{"formula": "Al₃₂Ge₁₅SiS₁₆", "sg": "P4̄", "xc": "r²SCANh", "magnetic moment [μB/formula unit]": 0.00}
{"formula": "CuC₅", "sg": "P3̄m1", "xc": "r²SCAN+rVV10", "magnetic moment [μB/formula unit]": 0.05}
{"formula": "Na₃ON₃", "sg": "R3̄m", "xc": "vdW-DF-cx", "magnetic moment [μB/formula unit]": 0.00}
{"formula": "YNaRb₂F₆", "sg": "Fm3̄m", "xc": "PBE", "magnetic moment [μB/formula unit]": 0.00}
{"formula": "NbGaCoS₅", "sg": "P2₁/m", "xc": "r²SCAN+rVV10", "magnetic moment [μB/formula unit]": 0.00}
{"formula": "ErAu4", "sg": "I4/m", "xc": "HSE06", "remark": "doubtful: the run may have ended in a false, metastable or unconverged electronic or spin state; other calculations of this phase find no net moment", "magnetic moment [μB/formula unit]": 2.55}
{"formula": "PtHf₂", "sg": "I4/mmm", "xc": "r²SCAN", "magnetic moment [μB/formula unit]": 0.00}
{"formula": "Ta3Pt5Sb5", "sg": "C2", "xc": "r²SCAN", "magnetic moment [μB/formula unit]": 0.00}
{"formula": "InZn₂AgS₄", "sg": "I4̄2m", "xc": "LDA", "magnetic moment [μB/formula unit]": 0.00}
{"formula": "Rh2Fe3", "sg": "I4/mmm", "xc": "WC", "magnetic moment [μB/formula unit]": 11.04}
{"formula": "Ta₄MgN₃", "sg": "P6₃/mmc", "xc": "r²SCAN", "magnetic moment [μB/formula unit]": 0.00}
{"formula": "TaZr", "sg": "P4/nmm", "xc": "PBEsol", "magnetic moment [μB/formula unit]": 0.00}